Calculated properties

| Formula | Space group | Case | Functional | Result | observed |
|---|---|---|---|---|---|
| Bi5Sb3Te12 | Pm | - | PBE0@PBE | theoretical band gap Eg 1.58 eV | - |
| FeCoGaSi | F-43m, cubic | - | r²SCAN | mass per unit volume 8.02 g/cm³; decomposition energy (negative if stable) 138 meV/atom; cohesive energy per atom 4.39 eV per atom; electronic DOS g(EF) 0.21 per eV per atom | - |
| RbCl | Fm-3m, cubic | at the lattice parameters of KCl | PBE+D3(BJ) | theoretical Eg^dir 5.545 eV | unstrained RbCl (Fm-3m): band gap = 8.3 eV |
| ReOs6 | Pnma, orthorhombic | - | a learned potential, quasi-harmonic to first order, on a structure that the potential relaxed and DFT didn't | MLIP-predicted CLTE at T = 300 K, averaged over the three axes 4.8 ×10⁻⁶ K⁻¹; average linear CTE (300–1000 K, MLIP) 5.0 ×10⁻⁶ K⁻¹; thermodynamic Grüneisen parameter at 300 K computed with a machine-learned interatomic potential 2.09; thermal pressure coefficient at 300 K from a machine-learning potential 5.85 MPa/K; a-axis CTE at 300 K (MLIP) 3.9 ×10⁻⁶ K⁻¹; coefficient of thermal expansion in the b direction at 300 K calculated with a machine learning interatomic potential 6.6 ×10⁻⁶ K⁻¹ | - |